Simulation summary

tetragonal TiAl2Si [I4/mmm] by isotropic Eliashberg theory in r²SCAN => superconducting temperature by isotropic Eliashberg theory in r2SCAN 2.0 K